1. monoclinic PuPbNa2I8 (P2/m): r2SCAN+U magnetic moment 0.00 Bohr magnetons per atom
2. triclinic C6H16Cu2N2O12 (P-1): r2SCAN+rVV10 magnetic moment 0.00 Bohr magnetons per atom
3. rhombohedral ThYGeAs (R3m): r2SCAN+rVV10 magnetic moment 0.00 Bohr magnetons per atom
4. cubic Ba2NiWO6 (barium nickel tungstate) (Fm-3m): vdW-DF2 (remark: in its own antiferromagnetic order) magnetic moment 0.00 Bohr magnetons per atom